Simulation summary

- ordered TiSi0.5Ge0.5 (P2_1/c), 2 + 2 superlattice: PBEsol+DMFT electronic specific-heat coefficient γ 1.208 mJ/(mol K²)
- Hf3NbPd2 (P4/mmm): r2SCAN energy above the hull (EAH) 77 meV per atom, cohesive energy per atom 6.03 eV atom⁻¹, DOS at the Fermi level 1.00 per eV per atom, bare linear specific-heat coefficient γb 14.10 mJ/(mol K²), mass density 12.47 g/cm3, heat of formation with spin-orbit effects included -0.416 eV atom⁻¹
- MnCoAl2 (P4/mmm): r2SCAN CV at 50 K 8.4 J/(mol K), CV at 100 K 37.6 J/(mol K), CV at 200 K 74.0 J/(mol K), CV at 298 K 86.8 J/(mol K), CV at 600 K 96.4 J/(mol K), CV at 1000 K 98.4 J/(mol K)
- Zn3Nb4Sc2C3 (C2/c): r2SCAN energy above the hull (EAH) 28 meV per atom, cohesive energy per atom 5.64 eV atom⁻¹, DOS at the Fermi level 0.47 per eV per atom, bare linear specific-heat coefficient γb 13.2 mJ/(mol K²), mass density 6.35 g/cm3
- GdHI (R-3m): r²SCAN+rVV10 energy above the hull (EAH) 0.0 meV per atom, cohesive energy per atom 3.86 eV atom⁻¹, DOS at the Fermi level 0.10 per eV per atom, bare linear specific-heat coefficient γb 0.72 mJ/(mol K²), mass density 6.63 g/cm3, heat of formation with spin-orbit effects included -1.163 eV atom⁻¹
- ordered W0.5Mo0.5N (P3m1): PBEsol+DMFT electronic specific-heat coefficient γ 3.002 mJ/(mol K²)
- RhNiFe2 (Pmmm): r2SCAN energy above the hull (EAH) 83 meV per atom, cohesive energy per atom 4.96 eV atom⁻¹, DOS at the Fermi level 0.79 per eV per atom, bare linear specific-heat coefficient γb 7.48 mJ/(mol K²), mass density 9.11 g/cm3
- USi3 (Pm-3m): r2SCAN CV at 50 K 18.8 J/(mol K), CV at 100 K 49.2 J/(mol K), CV at 200 K 80.0 J/(mol K), CV at 298 K 90.0 J/(mol K), CV at 600 K 97.2 J/(mol K), CV at 1000 K 98.8 J/(mol K); vs experiment: heat capacity = 98.4 J/(mol K) (cubic)
- Al5GaNi6 (Cmmm): PBEsol+DMFT electronic specific-heat coefficient γ 12.62 mJ/(mol K²)
- Pb3Ca (Pm-3m): PBEsol, harmonic ratio of upper to lower edge frequency of the lowest phonon band gap (PBEsol, 1 if no gap) 1.52, zero-point vibrational energy calculated with PBEsol 14.6 meV per atom, vibrational contribution to the entropy at T = 298 K from DFT-PBEsol 208.8 J/(mol K)
- Fe5Mn3 (Pmm2): PBEsol+DMFT electronic specific-heat coefficient γ 33.016 mJ/(mol K²)
- CsCl-type CdSr: r2SCAN energy above the hull (EAH) 0.0 meV per atom, cohesive energy per atom 1.77 eV atom⁻¹, DOS at the Fermi level 0.69 per eV per atom, bare linear specific-heat coefficient γb 3.24 mJ/(mol K²), mass density 5.03 g/cm3